Compound	Space group	Theory	Result
MgCd2Se3	P-3m1, No. 164	LDA	conventional cell volume (6 atoms) 125.6 Å³
Sr2CoPdO4	I4/mmm	HSE06	conventional cell volume (Z = 2) 219.4 Å³
Y5TaNbO12	C2, No. 5	r2SCAN	conventional cell volume 510.1 Å³; number of atoms in the cell 38; volume per atom 13.42 Å³
MnAu5Sb	P4/mmm	PBEsol	cell volume (7 atoms) 131.9 Å³; volume per atom 18.85 Å³